DFT results

We ran r²SCAN on orthorhombic MoDyC2 (space group Pnma) and found that its imaginary part of the interband dielectric function at 0.5 eV is 54, its imaginary part of the interband dielectric function at 0.75 eV is 34, its imaginary part of the interband dielectric function at 1 eV is 19, its imaginary part of the interband dielectric function at 1.25 eV is 15, its imaginary part of the interband dielectric function at 1.5 eV is 21 and its imaginary part of the interband dielectric function at 2 eV is 19.
When Sc2Pt4GaAl (space group Amm2) is calculated with r²SCAN, the reflectance at 450 nm is 46 %, the reflectance at 550 nm is 50 %, the reflectance at 633 nm is 50 % and the reflectance at 650 nm is 51 %.
We ran r²SCAN + spin-orbit coupling on negative charge carriers (e⁻) in monoclinic Zr2Lu2O7 (space group C2/m) and found that its Seebeck coefficient at room temperature and a carrier concentration of 1e+18 cm⁻³ is -405 uV/K, its Seebeck coefficient at room temperature and a carrier concentration of 1e+19 cm⁻³ is -215 uV/K and its Seebeck coefficient at room temperature and a carrier concentration of 1e+20 cm⁻³ is -70 uV/K.
We ran r²SCAN on the (10-11) surface of CoRu7 (space group P-6m2) (ending in 2 Ru over CoRu) and found that its electron work function is 4.57 eV.
When orthorhombic W3TaCN3 (space group Pmm2) is calculated with PET-OMat-S (machine-learned potential), the volume is 10.6 Å³/atom.
When trigonal NbNaRbCl6 (space group P-31c) is calculated with r²SCAN+rVV10, the hole effective mass in the ab plane is 6.8 m_0 and the c-axis hole mass mh,c is 15 m_0.
When monoclinic RbHSO4 (space group P21/c) is calculated with r²SCAN, the bulk-to-shear modulus ratio is 2.44, the longitudinal acoustic velocity is 3.24 km s⁻¹, the shear wave velocity is 1.67 km s⁻¹, the mean sound velocity vm is 1.87 km s⁻¹, the θ_Debye is 227 K and the minimum lattice thermal conductivity is 0.61 W m⁻¹ K⁻¹.
When hexagonal Hg3AsSe4Br (space group P63mc) is calculated with r²SCAN+rVV10 and r²SCAN, the most intense Raman peak is 163 cm-1, the Raman peak area percent (strongest line) is 33, the Raman efficiency of the strongest peak is 7600 ×10⁻⁹ per cm per sr, the sum of the scattering efficiencies of all Raman lines is 23000 ×10⁻⁹ per cm per sr and the average ion-clamped dielectric constant is 8.33.
We ran r²SCAN+D3(BJ) on Sn3SeS5 (space group P3m1) (-0.75% biaxial strain in the (0001) plane) and found that its E_strain is 1.324 meV atom⁻¹ and its average in-plane stress (tensile positive) is -1.217 GPa.
When AsTe2 (space group C2) is calculated with r²SCAN+rVV10, the G-modulus is 9 GPa and the E-modulus is 22 GPa.
We ran r²SCAN on the Ge-H pair (Ge_Ga–H_i) in wurtzite GaN (space group P63mc) and found that its (2+/0) defect level above the top of the valence band is 1.64 eV.
We ran r²SCAN on tetragonal PdLaGe3 (space group I4mm) and found that its color coordinate L* is 81, its CIE a* is 3, its yellowness (b*) is 0.00 and its C* (CIELAB color) is 3.